First-principles data

We ran r2SCAN+U on spinel CdFe₂O₄ (Fd3̄m) (at 600 K) and found that its cubic anharmonic force as a percentage of the harmonic force at classical thermal displacements is 24, its % of heat-carrying phonon scattering from 4ph processes is 10 and its percentage contribution of tunneling to thermal conductivity is 14.